Reported measurements

## In (tetragonal)
Experimental results
Sommerfeld coefficient: 1.69 mJ/(mol K²)

## Y
Experimental results
Sommerfeld coefficient: 8.5 mJ/(mol K²)

## YbCu4.5 (approximate, low-temperature linear term)
Experimental results
Sommerfeld coefficient: 600 mJ/(mol K²)

## Nb
Experimental results
Sommerfeld coefficient: 7.78 mJ/(mol K²)

## Fe1.14Te
Experimental results
Sommerfeld coefficient: 32 mJ/(mol K²)

## Co0.3333TiS2
Experimental results
Sommerfeld coefficient: 30 mJ/(mol K²)

## Fe
Experimental results
Sommerfeld coefficient: 5 mJ/(mol K²)

## URu4B4
Experimental results
Sommerfeld coefficient: 170.1 mJ/(mol K²)

## CePt3Si (P4mm, CePt3B type, normal state)
Experimental results
Sommerfeld coefficient: 390 mJ/(mol K²)

## Ta
Experimental results
Sommerfeld coefficient: 6.2 mJ/(mol K²)

## CeSi1.8 (I41/amd, α-ThSi2 type, low-temperature value, magnetically ordered state)
Experimental results
Sommerfeld coefficient: 229.9 mJ/(mol K²)

## Nb3Ge (Pm-3n, A15)
Experimental results
Sommerfeld coefficient: 30 mJ/(mol K²)

## Nb0.1V0.9
Experimental results
Sommerfeld coefficient: 9.23 mJ/(mol K²)

## YbPdSb (F-43m, MgAgAs type)
Experimental results
Sommerfeld coefficient: 471 mJ/(mol K²)

## VH0.5
Experimental results
Sommerfeld coefficient: 4.54 mJ/(mol K²)

## Cu (mean of 15 published results)
Experimental results
Sommerfeld coefficient: 0.6943 mJ/(mol K²)

## UBe13 (Fm-3c, NaZn13 type, heavy-fermion normal state, low temperature)
Experimental results
Sommerfeld coefficient: 1100 mJ/(mol K²)

## Al (Fm-3m, α, A1)
Experimental results
Sommerfeld coefficient: 1.35 mJ/(mol K²)

## YBa2Cu3O7 (normal-state electronic C/T above Tc, approximate, given for YBa2Cu3O(6+x) with x > 0.8)
Experimental results
Sommerfeld coefficient: 18 mJ/(mol K²)

## Nb0.9Mo0.1
Experimental results
Sommerfeld coefficient: 5.76 mJ/(mol K²)

## NbS2 (2H, approximate value)
Experimental results
Sommerfeld coefficient: 18 mJ/(mol K²)

## NbC0.828 (pressed powder)
Experimental results
Sommerfeld coefficient: 2.16 mJ/(mol K²)

## Mo (bcc)
Experimental results
Sommerfeld coefficient: 2 mJ/(mol K²)

## PrOs4Sb12 (filled skutterudite, approximate)
Experimental results
Sommerfeld coefficient: 600 mJ/(mol K²)